According to SCAN, VO2F (P1) has a net magnetic moment of 0.00 μB per formula unit.

At the r²SCAN+rVV10 level, BiRu3O9 (R-3, No. 148) shows a net magnetic moment of 0.00 μB per formula unit.

At the optB88-vdW level, HfFeSb (P63mc, No. 186) (remark: another spin order may be lower) shows a net magnetic moment of 0.92 μB per formula unit.

According to r²SCAN, Ge32OSe31 (Pm-3m) has a net magnetic moment of 0.00 μB per formula unit.